DFT results

compound  space group  system  functional  remark  result
Lu5GaS9  P-1  interstitial Lu, in the growth that favours it most  r2SCAN with HSE06 band edges  further charges may be stable  formation energy at the VBM for charge state +3 -3.55 eV; formation energy at the VBM for charge state +2 -1.36 eV
MgGeTeO<sub>6</sub>  P-31c  Al<sub>Ge</sub>, Δμ from equilibrium with the host's decomposition products  r2SCAN with HSE06 band edges  further charges may be stable  formation energy at the VBM for charge state -1 3.35 eV
alpha-silicon nitride  -  As<sub>i</sub>, under the most favorable growth conditions for the defect  r2SCAN with HSE06 band edges  further charges may be stable  formation energy at the VBM for charge state +3 0.07 eV; formation energy at the VBM for charge state +2 0.88 eV; formation energy at the VBM for charge state +1 3.01 eV; formation energy at the VBM for charge state 0 5.74 eV; formation energy at the VBM for charge state -1 9.27 eV; formation energy at the VBM for charge state -2 14.23 eV
Tb<sub>3</sub>ONSe<sub>2</sub>  C2/m  Zr<sub>Tb</sub>, 4i site at (0.39, 0, 0.06), under the growth conditions most favorable for the defect  r2SCAN with HSE06 band edges  further charges may be stable  formation energy at the VBM for charge state +1 -1.33 eV
RbSmMo<sub>2</sub>O<sub>8</sub>  Pbcn  Pr<sub>Sm</sub>, under the most favorable growth conditions for the defect  r2SCAN with HSE06 band edges  -  formation energy at the VBM for charge state 0 -0.07 eV
Sr<sub>2</sub>TiO(PO<sub>4</sub>)<sub>2</sub>  Cc  Va<sub>O</sub>, 4a site, fractional coordinates 0.0, 0.21, 0.0, growth limit where the defect forms most readily  r2SCAN with HSE06 band edges  further charges may be stable  formation energy at the VBM for charge state +2 -6.06 eV; formation energy at the VBM for charge state +1 -2.73 eV
Ba<sub>2</sub>BiInSe<sub>5</sub>  Cmc2<sub>1</sub>  Pb<sub>Bi</sub>, under the most favorable growth conditions for the defect  r2SCAN+rVV10 with HSE06 band edges  -  formation energy at the VBM for charge state -1 0.93 eV
ordered Mg<sub>0.75</sub>Cd<sub>0.25</sub>Te  P-43m  Cd<sub>Te</sub>, under the most favorable growth conditions for the defect  r2SCAN+rVV10 with HSE06 band edges  -  formation energy at the VBM for charge state -2 8.52 eV
ZnBeSe2  I-42d  interstitial Se, in the growth that favours it most  r2SCAN with HSE06 band edges  -  formation energy at the VBM for charge state +2 2.27 eV; formation energy at the VBM for charge state +1 2.53 eV; formation energy at the VBM for charge state 0 3.10 eV; formation energy at the VBM for charge state -1 6.40 eV; formation energy at the VBM for charge state -2 9.50 eV
MgZn<sub>2</sub>Te<sub>3</sub>  Cc  Li<sub>Zn</sub>, 4a site, fractional coordinates 0.0, 0.25, 0.5, growth limit where the defect forms most readily  r2SCAN+rVV10 with HSE06 band edges  -  formation energy at the VBM for charge state 0 1.15 eV; formation energy at the VBM for charge state -1 1.23 eV
Pr<sub>2</sub>(HPO<sub>3</sub>)<sub>3</sub>·H<sub>2</sub>O  P2<sub>1</sub>/c  H<sub>i</sub>, Δμ from equilibrium with the host's decomposition products  r2SCAN with HSE06 band edges  -  formation energy at the VBM for charge state +1 -2.92 eV; formation energy at the VBM for charge state 0 2.41 eV
Tl<sub>3</sub>Cu<sub>3</sub>Ta<sub>2</sub>S<sub>8</sub>  C2  Va<sub>Cu</sub>, 4c position, (x, y, z) = (0.13, 0.25, 0.68), growth chemical potentials minimizing the defect's E<sub>form</sub>  r2SCAN+rVV10 with HSE06 band edges  -  formation energy at the VBM for charge state 0 1.32 eV; formation energy at the VBM for charge state -1 1.39 eV
Aurivillius-phase SBT  Cmc2<sub>1</sub>  Bi<sub>Ta</sub>, under the most favorable growth conditions for the defect  r2SCAN with HSE06 band edges  -  formation energy at the VBM for charge state 0 1.12 eV; formation energy at the VBM for charge state -1 3.55 eV; formation energy at the VBM for charge state -2 5.62 eV
ZrCuSiAs-type LaZnAsO  P4/nmm  Al<sub>Zn</sub>, under the most favorable growth conditions for the defect  r2SCAN with HSE06 band edges  -  formation energy at the VBM for charge state +1 0.51 eV; formation energy at the VBM for charge state 0 1.81 eV
ordered Mg<sub>0.5</sub>Cd<sub>0.5</sub>Te  P-4m2  Va<sub>Mg</sub>, under the most favorable growth conditions for the defect  r2SCAN+rVV10 with HSE06 band edges  further charges may be stable  formation energy at the VBM for charge state +3 1.61 eV; formation energy at the VBM for charge state +2 1.50 eV; formation energy at the VBM for charge state 0 2.24 eV; formation energy at the VBM for charge state -1 2.58 eV; formation energy at the VBM for charge state -2 3.75 eV
MgPd2PtO6  Cmmm  interstitial O, in equilibrium with the phases into which the crystal would decompose  r2SCAN with HSE06 band edges  further charges may be stable  formation energy at the VBM for charge state +2 1.89 eV; formation energy at the VBM for charge state 0 1.91 eV